First-principles data

Within r²SCAN, UNi2Al3 (P6/mmm) is found to have an absorption of a small sphere in water (400 to 700 nm) of 16 μm²/μm³ and an absorption of a small sphere in water (700 to 1350 nm) of 5.3 μm²/μm³.
Within r²SCAN+rVV10, InSb₃Se₆ (P2₁/m, monoclinic) is found to have an energy above hull of 12 meV/atom, a cohesive energy of 3.10 eV/atom, a density of 5.75 g/cm³ and a formation energy with spin-orbit coupling of -0.373 eV/atom.
Within r²SCAN, La₂Pt₃Al₅ (Cmc2₁, orthorhombic) is found to have a states at the Fermi level of 0.53 per eV per atom.
Within r²SCAN, MgAu₅Ga (P4/mmm, tetragonal) is found to have an interband ε2 (3 eV) of 6.8 and an interband ε2 (5 eV) of 4.6.
Within r²SCAN+rVV10, RbPb₂InCl₈ (P2/m, monoclinic) is found to have a formation energy of -1.54 eV/atom.
LaY₄Bi₄Sb (Immm, orthorhombic) was studied in r²SCAN, where its density equals 7.465 g/cm³, its mean distance to the nearest neighbour equals 3.160 Å, its lattice constant a equals 4.503 Å, its lattice constant b equals 6.378 Å, its lattice constant c equals 22.50 Å and its mean distance from La to its 6 nearest neighbours equals 3.238 Å.
SrAmTiO₄ (I4mm, tetragonal) was studied in r²SCAN+U, where its energy above hull equals 9 meV/atom, its density equals 7.77 g/cm³ and its formation energy with spin-orbit coupling equals -3.286 eV/atom.
amorphous 61SnO₂-39ZnO (mol%) was studied in r²SCAN+rVV10 (remark: a learned potential made the glass; this method failed its lab check; its conductivities tend to be low), where its Allen-Feldman thermal conductivity at 300 K equals 0.815 W/(m K) and its thermal diffusivity at 300 K equals 0.316 mm²/s.
Within r²SCAN+U, LiNiPaO₄ (Imma, orthorhombic) is found to have a magnetic moment of 0.00 μB/atom.
CsNi(SCN)₃ (P2₁/c, monoclinic) was studied in r²SCAN, where its Neel temperature equals 3.5 K, its mean field temperature equals 16 K, its Curie Weiss temperature equals 13 K, its magnon bandwidth equals 8.2 meV and its fastest magnon speed equals 0.92 km/s.
Within r²SCAN, HfNb₄S₈ (P6₃/mmc, hexagonal) is found to have a field gradient Vzz (Hf) of -22.3 ×10²¹ V/m², a field gradient's asymmetry (Hf) of 0.00, a quadrupole coupling size (Hf) of 1814 MHz and a highest NQR line (Hf) of 389 MHz.
Within HSE, Ta₃W (P4/mmm, tetragonal) (remark: doubtful) is found to have an energy of mixing from W and Ta in the Im-3m structure of -23.13 meV/atom.
Within r²SCAN, a single platinum impurity atom in ZrSnTe (P4/nmm, tetragonal) (remark: it replaces Sn; with a chemical potential of -0.2 eV for the replaced atom) is found to have a heat of solution from its element of -1.04 eV.
Mg₄Zn₃O₇ (R-3m, rhombohedral) ((0001) biaxial strain, ε = -3%) was studied in rigid-ion Morse (force field), where its energy relative to the unstrained cell equals 20.72 meV/atom and its mean in-plane stress, positive in tension equals -12.49 GPa.
SnC (P63/mmc) was studied in LDA (remark: doubtful: it includes the strain energy of another functional's geometry), where its formation energy equals 1.33 eV/atom.
Within r²SCAN, Zr₄VN₄ (I4/m, tetragonal) is found to have a log moment slope with log volume of 3.10 and a hydrostatic bulk modulus of 199 GPa.
TaV3Se10 (Pm) was studied in LDA (remark: doubtful: it includes the strain energy of another functional's geometry), where its formation energy equals -0.26 eV/atom.
Sr2Au3Ge (Pmm2) was studied in r²SCAN, where its electrons per atom (filled shells, Au 5d) equals 9.8, its band centre from the Fermi level (filled shells, Au 5d) equals -4.59 eV, its electrons per atom (filled shells, Ge 4s) equals 1.7, its band centre from the Fermi level (filled shells, Ge 4s) equals -8.48 eV, its electrons per atom (filled shells, Ge 4p) equals 3.5 and its band centre from the Fermi level (filled shells, Ge 4p) equals -2.45 eV.
Within r²SCAN, CoIr2Se4 (Fd-3m) is found to have a density of 9.01 g/cm³, an energy above competing phases of 12 meV/atom and a cohesive energy of 4.50 eV/atom.
Within r²SCAN+U, Sr₂AcCoO₅ (I4/mcm, tetragonal) is found to have a hole mass (in the ab plane) of 1.6 m_e and a hole mass (along c) of 3.2 m_e.
Mobile holes (h⁺) in AlGeP (P3m1, trigonal) was studied in r²SCAN with spin–orbit coupling (remark: The undoped crystal's own electrons and holes change the coefficient by 10 μV/K or more up to 10¹⁸ per cm³ at 900 K, and the second set's often at heavier doping and lower temperature too. Those values hang on the gap, and on giving electrons and holes the same relaxation time. r2SCAN usually makes a gap too narrow. HSE06 gives these bands a gap of 1.20 eV), where its highest power factor over relaxation time (with a coefficient of at least 100 microvolt per K, 300 K) equals 3.9 ×10¹⁰ W/(m K² s).
Within r²SCAN+rVV10, C14H14N2S3 (P-1) is found to have an elastic constant (C24) of -4.4 GPa, an elastic constant (C25) of 2.5 GPa, an elastic constant (C26) of -6.3 GPa, an elastic constant (C34) of -1.3 GPa, an elastic constant (C35) of -3.8 GPa and an elastic constant (C36) of 0.1 GPa.
Within LDA, HfZrTiTe₃S₃ (P1, triclinic) (remark: doubtful: it includes the strain energy of another functional's geometry) is found to have a formation energy of -1.17 eV/atom.
Within r²SCAN, YGaSn₂ (I4/mmm, tetragonal) is found to have an electrons per atom (filled shells, Y 4d) of 2.4, a band centre from the Fermi level (filled shells, Y 4d) of -2.69 eV, an electrons per atom (filled shells, Ga 4s) of 1.4, a band centre from the Fermi level (filled shells, Ga 4s) of -5.77 eV, an electrons per atom (filled shells, Ga 4p) of 1.8 and a band centre from the Fermi level (filled shells, Ga 4p) of -3.52 eV.
FeCuZn6 (P4/mmm) was studied in r²SCAN, where its nearest neighbours (Cu–Zn) equals 2.64 Å, its nearest neighbours (Zn–Zn) equals 2.64 Å and its nearest neighbours (Fe–Zn) equals 2.65 Å.
Within r²SCAN+rVV10, amorphous Hf₀.₄₆Al₀.₄₄La₀.₀₅Si₀.₀₅O₁.₆₂₇N₀.₀₈₆ (remark: a learned potential made the glass) is found to have a Cahill-Pohl minimum thermal conductivity at 300 K of 1.0 W/(m K), a Cahill-Pohl minimum thermal conductivity at high temperature of 1.2 W/(m K), a longitudinal speed of sound of 5.30 km/s and a transverse speed of sound of 2.83 km/s.
Within r²SCAN, Ba4AgIn2 (I4/mmm) is found to have a colour CIELAB (L*) of 73, a colour CIELAB (a*) of 6, a colour CIELAB (b*) of 5 and a colour CIELAB (C*) of 7.
Sr₂RhCuAl₄ (Amm2, orthorhombic) was studied in r²SCAN, where its width of hyperbolic range equals 0.00 eV and its mean interband ε2 from 800 to 2500 nm equals 36.
Cu₅Zn₂ (C2/c, monoclinic) was studied in r²SCAN, where its unscreened plasma energy of free electrons equals 8.24 eV, its least unscreened plasma energy over polarisations equals 7.20 eV, its lowest plasmon equals 12.31 eV, its plasmonic quality −ε1/ε2 at 633 nm equals 2.9, its sunlight absorbed by an opaque piece equals 18 % and its daylight through a 10 nm film equals 38 %.
Within r²SCAN+rVV10 with HSE06 band edges, MgTe(11-20) [P6₃mc] on top of ZnSb(100) [Pbca] is found to have a valence offset (film less substrate) of -1.62 eV and a conduction offset (film less substrate) of 0.82 eV.
CsRbTlBr₃ (P2₁/m, monoclinic) was studied in r²SCAN+rVV10, where its mean Bader basin volume (Cs) equals 39.4 Å³, its mean Bader basin volume (Rb) equals 29.3 Å³, its mean Bader basin volume (Tl) equals 35.5 Å³ and its mean Bader basin volume (Br) equals 44.4 Å³.
RbAcGeO₄ (P2₁/m, monoclinic) was studied in r²SCAN, where its electron effective mass equals 0.43 m_e.